Simulation summary

Calculations on MgSn2Pb2Se5 [No. 8] with DFT (PBEsol) yield a mixing enthalpy with respect to C2/m MgPb4Se5 and C2/m MgSn4Se5 of 1.821 meV per atom.